{"formula": "C8H7BrO2Ru", "sg": "P-1", "xc": "HSE06+D3(BJ)", "remark": "doubtful: it includes the strain energy of another functional's geometry", "ΔEf [eV atom⁻¹]": -0.27}